Computed values

According to hybrid DFT (HSE06), V2TaCs4PN8 (I-42d) has a computed energy gap including spin-orbit interaction of 2.10 eV.
According to DFT (r2SCAN), SnMnSr (P4/nmm) has a ΔE_f of -0.54 eV per atom.
According to DFT (PBEsol), AgAuSr2 (P4/mmm) has a lowest zone-centre optic mode frequency (negative when imaginary) of 57.03 1/cm, an e-ph resistivity at 300 K (I ∥ ab) of 14.80 μΩ-cm, a c-axis electron-phonon resistivity at 300 K of 13.79 μΩ-cm, an electron-phonon coupling parameter of 0.365 and a mean free path of electrons at 300 K of 8.390 nm.
At the r2SCAN+rVV10 level, Tl2Pb2S3 (C2/m) (-2% biaxial strain in the (001) plane) shows a lowest zone-centre optic mode frequency (negative when imaginary) of 38.56 1/cm.
At the r2SCAN+rVV10 level, AlGa2Te3 (C2/m) shows an elastic constant C11 of 30.0 GPa, an elastic constant C12 of 18.2 GPa, an elastic constant C13 of 11.5 GPa, an elastic constant C22 of 78.8 GPa, an elastic constant C23 of 8.6 GPa and an elastic constant C33 of 59.7 GPa.
At the r2SCAN+D3(BJ) level, LuLaO3 (P-6m2) shows a V/N of 19.8 Å^3/atom.
According to DFT (r2SCAN), SrTeO3 (P21/c) has an electron Fröhlich coupling constant of 4.37, a polaron binding energy for electrons of 202 meV, a hole Fröhlich coupling constant of 7.41 and an average longitudinal optical (LO) phonon energy of 43 meV.
According to DFT (r2SCAN), GaZn5Sr2 (Cmcm) has a V/N of 21.5 Å^3/atom.
According to r2SCAN+U, WCoBa2O6 (Fm-3m) has a ΔE_f of -2.63 eV per atom.
According to r2SCAN+rVV10, a GaS/SnSe2 heterobilayer has an interlayer binding energy of 12.46 meV/Å², an interlayer distance of 3.512 angstrom and a dipole-induced potential step at the interface of -0.037 eV.
At the r2SCAN+rVV10 level, monoclinic Ni5Ge3 (100) with a bcc Na (100) overlayer shows an interfacial work of separation of 1.55 J m-2, a shortest nearest-neighbour distance across the interface of 2.79 angstrom and a contact potential difference Φ(Na) − Φ(Ni5Ge3) of -2.15 eV.
According to r2SCAN+rVV10, GaZnBa4 (P4/mmm) has a shear modulus μ of 10.1 GPa, an elastic modulus of 25.2 GPa, a transverse contraction ratio of 0.24, a mass density of 4.43 g/cm^3, a bulk modulus of 15.6 GPa and a universal anisotropy factor A_U of 0.57.
At the r2SCAN+rVV10 level, Sc3In2Te6 (C2/m) shows a minimum scandium–tellurium bond distance d_min of 2.91 angstrom and a minimum indium–tellurium bond distance d_min of 3.17 angstrom.
At the r2SCAN+rVV10 level, Ta2Tl4S11 (P-1) shows an effective electron mass at 5° to the c direction of 2.7 m_e, a m_e* (12° from [100]) of 4.0 m_e and an effective electron mass at 12° to the b* axis of 7.0 m_e.
At the DFT (r2SCAN) level, Zn2Ni3Ba (P6/mmm) shows a K_0 of 95 GPa.
At the DFT (r2SCAN) level, CdHg4STe4 (Imm2) (remark: without LO-TO splitting) shows a highest-frequency Γ mode without LO–TO splitting of 228 1/cm.